{"compound": "VAl28", "space_group": "I-43m", "method": "r2SCAN", "V-site V_zz [×10²¹ V/m²]": 0.00}
{"compound": "BaMg3GeN4", "space_group": "Cm", "method": "r2SCAN", "Ba-site V_zz [×10²¹ V/m²]": -8.72, "Ba quadrupolar asymmetry parameter η_Q": 0.01, "magnitude of the Ba quadrupole coupling constant [MHz]": 49.8, "highest NQR transition frequency for Ba [MHz]": 24.9, "Ge-site V_zz [×10²¹ V/m²]": -10.4, "Ge quadrupolar asymmetry parameter η_Q": 0.08}
{"compound": "Ba3Rh4Ga4", "space_group": "I-43m", "method": "r2SCAN", "Ba-site V_zz [×10²¹ V/m²]": -15.3, "Ba quadrupolar asymmetry parameter η_Q": 0.00, "magnitude of the Ba quadrupole coupling constant [MHz]": 87.1, "highest NQR transition frequency for Ba [MHz]": 43.6, "Rh-site V_zz [×10²¹ V/m²]": -5.57, "Rh quadrupolar asymmetry parameter η_Q": 0.00}
{"compound": "PuHBr2", "space_group": "P63/mmc", "method": "r2SCAN+rVV10", "H-site V_zz [×10²¹ V/m²]": -0.48, "H quadrupolar asymmetry parameter η_Q": 0.10, "magnitude of the H quadrupole coupling constant [MHz]": 0.033, "highest NQR transition frequency for H [MHz]": 0.026, "Br-site V_zz [×10²¹ V/m²]": 4.42, "Br quadrupolar asymmetry parameter η_Q": 0.14}
{"compound": "barium metaplumbate (BaPbO3)", "space_group": "Imma", "method": "r2SCAN", "Ba-site V_zz [×10²¹ V/m²]": -5.14, "Ba quadrupolar asymmetry parameter η_Q": 0.64, "magnitude of the Ba quadrupole coupling constant [MHz]": 29.3, "highest NQR transition frequency for Ba [MHz]": 15.6, "Pb-site V_zz [×10²¹ V/m²]": -1.73, "Pb quadrupolar asymmetry parameter η_Q": 0.97}
{"compound": "Sr2Co(OH)6", "space_group": "P21/c", "method": "r2SCAN+U", "Sr-site V_zz [×10²¹ V/m²]": -2.45, "Sr quadrupolar asymmetry parameter η_Q": 0.62, "magnitude of the Sr quadrupole coupling constant [MHz]": 18.0, "highest NQR transition frequency for Sr [MHz]": 2.91, "Co-site V_zz [×10²¹ V/m²]": 10.8, "Co quadrupolar asymmetry parameter η_Q": 0.13}
{"compound": "Na2CaZnAs2", "space_group": "Pmc21", "method": "r2SCAN", "Ca-site V_zz [×10²¹ V/m²]": 1.27, "Ca quadrupolar asymmetry parameter η_Q": 0.26, "magnitude of the Ca quadrupole coupling constant [MHz]": 1.26, "highest NQR transition frequency for Ca [MHz]": 0.267, "Zn-site V_zz [×10²¹ V/m²]": -3.09, "Zn quadrupolar asymmetry parameter η_Q": 0.85}
{"compound": "HfAl2", "space_group": "I41/amd", "method": "r2SCAN", "Hf-site V_zz [×10²¹ V/m²]": -8.30, "Hf quadrupolar asymmetry parameter η_Q": 0.49, "magnitude of the Hf quadrupole coupling constant [MHz]": 676, "highest NQR transition frequency for Hf [MHz]": 141}
{"compound": "VWF6", "space_group": "R-3", "method": "r2SCAN+U", "V-site V_zz [×10²¹ V/m²]": 0.148, "V quadrupolar asymmetry parameter η_Q": 0.00, "magnitude of the V quadrupole coupling constant [MHz]": 0.186, "highest NQR transition frequency for V [MHz]": 0.040, "W-site V_zz [×10²¹ V/m²]": 25.0, "W quadrupolar asymmetry parameter η_Q": 0.00}
{"compound": "Ba2FeSbSe5", "space_group": "Pnma", "method": "r2SCAN+rVV10", "Sb-site V_zz [×10²¹ V/m²]": -17.6, "Sb quadrupolar asymmetry parameter η_Q": 0.29, "magnitude of the Sb quadrupole coupling constant [MHz]": 231, "highest NQR transition frequency for Sb [MHz]": 68.3}
{"compound": "Hf4VBi2", "space_group": "I4/mcm", "method": "r2SCAN", "Hf-site V_zz [×10²¹ V/m²]": 8.88, "Hf quadrupolar asymmetry parameter η_Q": 0.57, "magnitude of the Hf quadrupole coupling constant [MHz]": 723, "highest NQR transition frequency for Hf [MHz]": 150, "V-site V_zz [×10²¹ V/m²]": -2.19, "V quadrupolar asymmetry parameter η_Q": 0.00}
{"compound": "Sr4Ag3In", "space_group": "Pmm2", "method": "r2SCAN", "In-site V_zz [×10²¹ V/m²]": 9.02, "In quadrupolar asymmetry parameter η_Q": 0.24, "magnitude of the In quadrupole coupling constant [MHz]": 168, "highest NQR transition frequency for In [MHz]": 27.9}